First-principles data

CaYCuTe3 (space group P21/m), (001) surface, ending in 2 Te over Y, from the bulk band edges
functional: r2SCAN+rVV10
surface ionisation energy: 4.8 eV

SrHfB2O6(10-14) surface (space group R-3, #148), outermost layer O, subsurface O and SrHfB2O2, from the bulk band edges
functional: DFT (r2SCAN)
surface ionisation energy: 7.0 eV

CaBaGe(1 0 0) surface (space group Pnma, #62), 4.2-Å-thick slab
functional: r2SCAN+SOC
surface ionisation energy: 2.3 eV

SrB4S7 (space group Pmn21), (110) surface, ending in S over Sr, from the bulk band edges
functional: hybrid DFT (HSE06)
surface ionisation energy: 6.1 eV

Mn5O8(1 0 0) surface (space group C2/m, #12)
functional: DFT (r2SCAN)
surface ionisation energy: 4.4 eV

MgGa2F6 (space group C2/c), (31-1) surface, ending in half a plane of F over F, half a plane of F and F, from the bulk band edges
functional: hybrid DFT (HSE06)
surface ionisation energy: 8.9 eV

InBa3Se4Cl(1 1 2) surface (space group I4/mcm, #140), outermost layer a half-occupied layer of In2Cl2, subsurface Se, from the bulk band edges
functional: r2SCAN+rVV10
surface ionisation energy: 5.7 eV

AgGeNbO5(1 1 0) surface (space group C2/c, #15), outermost layer O, subsurface AgGeO, from the bulk band edges
functional: DFT (r2SCAN)
surface ionisation energy: 6.4 eV

scheelite-type rubidium perrhenate(1 0 1) surface, outermost layer O, subsurface O, Re and O, from the bulk band edges
functional: DFT (r2SCAN)
surface ionisation energy: 9.0 eV

GaVO4 (space group Cmcm), (010) surface, ending in half a plane of Ga over 2 O, from the bulk band edges
functional: DFT (r2SCAN)
surface ionisation energy: 8.8 eV

layered perovskite strontium orthotitanate(1 1 0) surface, outermost layer a half-occupied layer of O, subsurface Sr2TiO2, from the bulk band edges
functional: DFT (r2SCAN)
surface ionisation energy: 5.8 eV

HgLiRbTe2(0 0 1) surface (space group Pnma, #62)
functional: r2SCAN+rVV10
surface ionisation energy: 4.8 eV

delafossite cuprous chromite(11-20) surface, outermost layer CuCrO2, subsurface CuCrO2, from the bulk band edges
functional: r2SCAN+U
surface ionisation energy: 4.6 eV

magnesium pyrovanadate(0 0 1) surface (space group C2/c, #15), outermost layer Mg, subsurface O, from the bulk band edges
functional: DFT (r2SCAN)
surface ionisation energy: 7.9 eV

Cu2In2Se3S (space group C2), (110) surface, ending in Cu over Se, from the bulk band edges
functional: hybrid DFT (HSE06)
surface ionisation energy: 5.7 eV

CFTSe(1 0 1) surface (space group I-42m, #121), outermost layer Se, subsurface Cu, from the bulk band edges
functional: hybrid DFT (HSE06)
surface ionisation energy: 6.1 eV

calcium azide(0 0 1) surface (space group Fddd, #70), outermost layer a half-occupied layer of N, subsurface Ca, from the bulk band edges
functional: hybrid DFT (HSE06)
surface ionisation energy: 8.2 eV

Ba2NdBiO6 (space group C2/m), (001) surface, ending in half a plane of Bi over 2 O, from the bulk band edges
functional: DFT (r2SCAN)
remark: 4f levels left out
surface ionisation energy: 4.5 eV

Ta3TiO6(21-34) surface (space group R-3, #148), outermost layer TiO2 (out of Ta3TiO6), subsurface TaO2 (out of Ta3TiO6), TiTa2O4 (out of Ta3TiO6), Ta3O4 (out of Ta3TiO6) and Ta3TiO6, from the bulk band edges
functional: r2SCAN+U
surface ionisation energy: 3.9 eV

Mg3CdO4 (space group Pmn21), (100) surface, ending in MgCdO2 over O, from the bulk band edges
functional: DFT (r2SCAN)
surface ionisation energy: 6.0 eV

SnCaSr2Te4(0 0 1) surface (space group P2/m, #10), outermost layer a half-occupied layer of SrSn, subsurface 2 Te, from the bulk band edges
functional: r2SCAN+rVV10
surface ionisation energy: 3.4 eV

ScSb5Se3Te6 (space group Cm, #8), ultrathin sheet, 1-layer
functional: rVV10
remark: doubtful
surface ionisation energy: 5.4 eV

AlNaK2P2(0 1 0) surface (space group Ibam, #72), outermost layer K, subsurface P, from the bulk band edges
functional: r2SCAN+rVV10
surface ionisation energy: 2.0 eV

TiSi2-type Al2Ru(0 0 1) surface, outermost layer Al2Ru, subsurface Al2Ru, from the bulk band edges
functional: hybrid DFT (HSE06)
surface ionisation energy: 4.1 eV

Bi2Au3Na2Rb(0001) surface (space group R-3m, #166)
functional: r2SCAN+rVV10
surface ionisation energy: 2.4 eV

CaMg2PBi(11-20) surface (space group P3m1, #156), 4.5-Å-thick slab
functional: DFT (r2SCAN)
surface ionisation energy: 4.5 eV

VMnCa2O6(0 1 0) surface (space group P21/m, #11), outermost layer Ca2O2, subsurface 2 O, from the bulk band edges
functional: hybrid DFT (HSE06)
surface ionisation energy: 3.7 eV

CsRbTlSb (space group Imm2), (010) surface, 9.3 Å film
functional: hybrid DFT (HSE06)
surface ionisation energy: 2.2 eV

Sn2SSe3 (space group R-3m), sheet, 2 layers
functional: rev-vdW-DF2
surface ionisation energy: 6.3 eV

GaY5S9(0 0 1) surface (space group P-1, #2), outermost layer 2 S, subsurface Y, from the bulk band edges
functional: hybrid DFT (HSE06)
surface ionisation energy: 6.7 eV

ZrTl2Br6 (space group R-3, #148), ultrathin sheet, layer count 2
functional: mTASK
surface ionisation energy: 7.2 eV

CaGeP2O8(0 0 1) surface (space group C2/m, #12), outermost layer a half-occupied layer of Ca, subsurface O, from the bulk band edges
functional: DFT (r2SCAN)
surface ionisation energy: 5.2 eV